When amorphous Be0.7Mg0.3O1 on GaN is calculated with DFT-r2SCAN (remark: a learned potential made the glass), the insulator density is 2.552 g/cm³ and the insulator's optical permittivity is 2.672.

When the a-Ta₀.₈Ga₀.₂O₂.₃/4H-SiC interface is calculated with DFT-r2SCAN (remark: a learned potential made the glass), the insulator density is 6.382 g/cm³ and the insulator's optical permittivity is 3.692.

We ran DFT-r2SCAN on the a-NbYO₄/GaN interface (remark: a learned potential made the glass) and found that its insulator density is 4.66 g/cm³ and its insulator's optical permittivity is 4.00.

We ran DFT-r2SCAN on the a-Zr₀.₉Ti₀.₁O₂/ML MoSe₂ interface (remark: a learned potential made the glass; this method failed its lab check) and found that its insulator density is 5.157 g/cm³ and its insulator's optical permittivity is 4.598.